formula, symmetry, method, result
BeCdSeTe, #160, hybrid DFT (HSE06), "volume of the conventional unit cell (hexagonal axes, Z = 3) 307.4 Å³"
CsF6LiZn, #149, DFT (r2SCAN), volume of the conventional unit cell (9 atoms) 148.0 Å³
CGe3Si2, #156, SG4, volume of the conventional unit cell (6 atoms) 107.4 Å³; volume per atom 17.90 Å³
AlO4Sb, #63, hybrid DFT (HSE06), volume of the conventional unit cell 278.7 Å³; number of atoms in the cell 24
double perovskite Ba2LiO6Re, #225, MACE-MPA-0 (machine-learned potential), volume of the conventional unit cell 559.0 Å³; number of atoms in the cell 40
C5Hf6N, #12, DFT (r2SCAN), volume of the conventional unit cell (24 atoms) 296.4 Å³
BrCl4In, #15, r²SCAN+rVV10, volume of the conventional unit cell (24 atoms) 771.6 Å³
Hf2O, #136, MACE-MPA-0 (machine-learned potential), volume of the conventional unit cell 92.33 Å³; number of formula units Z 2